Formula	System	Theory	Remark	-3 → -2 charge transition level above the valence band top, atoms fixed in the relaxed structure of charge state -3 [eV]	Vertical trap depth below the conduction band edge for q = -3 → -2 [eV]	-3 → -4 charge transition level above the valence band top, atoms fixed in the relaxed structure of charge state -3 [eV]	Vertical trap depth below the conduction band edge for q = -3 → -4 [eV]	-4 → -3 charge transition level above the valence band top, atoms fixed in the relaxed structure of charge state -4 [eV]	Vertical trap depth below the conduction band edge for q = -4 → -3 [eV]
HfO2 glass	interstitial C atom, site average	HSE06	this method missed its lab check; a learned potential made the glass	2.07	3.54	4.86	0.75	2.54	3.08